Simulation summary

## PtSnSe4 (space group C2/m), holes
HSE06 + SOC results
highest power factor normalised by the relaxation time at 300 K: 3.3 ×10¹⁰ W/(m K² s)
highest power factor normalised by the relaxation time at 600 K: 10 ×10¹⁰ W/(m K² s)
highest power factor normalised by the relaxation time at 900 K: 20 ×10¹⁰ W/(m K² s)

## CoTlF4 (space group C2/c, no. 15)
r2SCAN+U results
separation of the two highest valence bands in the VBM spin channel: 0.72 eV

## Ni3Se4 (space group R-3m, no. 166)
r2SCAN+rVV10 results
bare intraband plasma frequency ħω_p: 4.16 eV
minimum principal-axis bare plasma energy ħω_p,min: 2.86 eV
energy of the lowest-lying plasmon: 20.43 eV
negative of the ratio of the real to the imaginary part of the permittivity at 633 nm: 0.80
solar absorptance at zero transmittance: 34 %
visible transmittance T_vis at a film thickness of 10 nm: 30 %

## AlLuO3 (space group Pmc21, no. 26)
DFT (r2SCAN) results
calculated Eg: 4.87 eV

## YB3O6 (space group Ibam, no. 72)
DFT (r2SCAN) results
αe: 2.99
e⁻ polaron binding energy: 244 meV
electron-polaron mass m_pol: 2.0 m0
Fröhlich electron-phonon coupling parameter for holes: 5.02
E_bind of the hole polaron: 421 meV
average longitudinal optical (LO) phonon energy: 79 meV

## Cd0.886Zn0.114Se (space group P63mc, no. 186), random alloy
r2SCAN+rVV10 results
V/N: 27.6 Å³/atom

## Bi2Mg2Sr (space group P-3m1, no. 164)
r2SCAN + SOC results
remark: The undoped crystal's own electrons and holes change the coefficient by 10 μV/K or more up to 10¹⁸ per cm³ at 600 K and up to 10¹⁹ at 900 K, and the second set's often at heavier doping and lower temperature too. Those values hang on the gap, and on giving electrons and holes the same relaxation time. r2SCAN usually makes a gap too narrow. HSE06 gives these bands a gap of 0.50 eV
intrinsic carrier concentration at 300 K: 9.4e+13 per cm³
intrinsic carrier concentration at 600 K: 1.2e+17 per cm³
intrinsic carrier concentration at 900 K: 1.7e+18 per cm³

## Nb5Ge3B (space group P63/mcm, no. 193)
DFT (r2SCAN) results
B0: 199 GPa

## YHoK2Te4 (space group P2/m, no. 10)
r2SCAN+rVV10 results
remark: 4f levels left out
energy above the convex hull: 0.0 meV/atom
ρ: 5.04 g/cc
ΔHf (incl. SOC): -1.643 eV atom⁻¹

## HfPd2F8 (space group C2/m, no. 12)
r2SCAN and HSE06 results
static dielectric constant ε0: 6.6

## VCsCl6 (0 1 0) surface (space group C2/m, no. 12), film thickness 6.9 Å
HSE03 results
remark: doubtful: it includes the strain energy of another functional's geometry
E_surf: 0.02 J/m²

## BiLuO3 (space group C2/c, no. 15), nitrogen on the oxygen site (NO), 8f lattice site located at 0.08, 0.17, 0.08
r2SCAN with HSE06 band edges results
number of unpaired electrons in the +1 charge state: 0.00
number of unpaired electrons in the 0 charge state: 1
number of unpaired electrons in the -1 charge state: 0.00